Calculations on Si3C (space group P-4m2) (at 600 K) with DFT (r2SCAN) yield a Λ_median of heat-carrying phonons of 62 nm, a median speed of heat-carrying phonons of 5.1 km/s and a median lifetime of the phonons responsible for heat conduction of 12 ps.
Calculations on Li2BaSiSe4 (space group I-42m) (calculated at 600 K) with r2SCAN+rVV10 yield a Λ_median of heat-carrying phonons of 13 nm, a median speed of heat-carrying phonons of 2.0 km/s and a median lifetime of the phonons responsible for heat conduction of 6.0 ps.